Computed values

According to r²SCAN, Bi1 Sn1 Ti6 (No. 38) has a DOS at E_F of 0.57 per eV per atom.

At the r2SCAN+D4 level, Ca2 N1 (No. 166) shows a formation energy per atom of -0.90 eV atom⁻¹.

At the r²SCAN level, thortveitite-type Sc2Ge2O7(111) surface (No. 12) (outermost layer O, subsurface O and Sc, from the bulk band edges) shows a conduction band minimum below the vacuum level of 2.34 eV.

At the HSE06+BSE level, C6H6IP (P21/m) (at 1 GPa) shows a binding energy E_b of the lowest-energy direct exciton of 1.151 eV and a first bright exciton energy E_X of 2.719 eV.